First-principles data

According to HSE06, C replacing Si in melt-quenched amorphous Al25Si12.5O62.5 (remark: this method missed its lab check; a learned potential made the glass; HSE06 spreads holes too much in silica; only 3 of 6 sites gave a value) has a trap level σ over sites (vertical transition -2 → -1, energies from E_v) of 0.72 eV.

At the HSE06 level, Ca on Zn's site in amorphous InGaZnO4 (remark: this method missed its lab check; a learned potential made the glass; only 3 of 6 sites gave a value) shows a trap level σ over sites (vertical transition +1 → 0, energies from E_v) of 0.48 eV.

According to HSE06, Bi replacing Hf in melt-quenched amorphous Hf16.67Si16.67O66.67 (remark: this method missed its lab check; a learned potential made the glass; only 2 of 6 sites gave a value) has a trap level σ over sites (vertical transition 0 → +1, energies from E_v) of 0.64 eV.